[r2SCAN] zirconium titanate (Pc): unit-cell volume = 131.8 Å³, number of atoms in the cell = 12
[PBEsol] MgCd3S4 (C2/m): unit-cell volume = 306.5 Å³, number of formula units Z = 2, volume per atom = 19.16 Å³
[r2SCAN] CaSiPAs (I2_12_12_1): unit-cell volume = 366.4 Å³, number of atoms in the cell = 16
[r2SCAN] strontium metatantalate (P4/mmm): unit-cell volume (Z = 1) = 123.2 Å³, volume per atom = 13.69 Å³
[HSE06] Ba2OsInO6 (Fm-3m) (remark: not the ground state): unit-cell volume (40 atoms) = 554.2 Å³
[r²SCAN+rVV10] Mg3Pd3Ga2 (Cmcm): unit-cell volume = 538.7 Å³, number of atoms in the cell = 32, volume per atom = 16.84 Å³
[PBE] Y2C (R-3m): unit-cell volume (hexagonal axes, Z = 3) = 207.1 Å³, volume per atom = 23.02 Å³
[PET-OMat-S (machine-learned potential)] Mn2Al3Ga3 (C222): unit-cell volume = 229.6 Å³, number of atoms in the cell = 16
[r²SCAN+rVV10] NbIBr3 (P-1): unit-cell volume (Z = 2) = 307.4 Å³, volume per atom = 30.74 Å³
[PBEsol] magnesium gallium selenide (P-42m): unit-cell volume = 173.9 Å³, number of formula units Z = 1
[r2SCAN] BaHg5 (P6/mmm): unit-cell volume = 170.2 Å³, number of formula units Z = 1
[HISS] Al2SnGeSe3S (Cm): unit-cell volume = 384.9 Å³, number of formula units Z = 2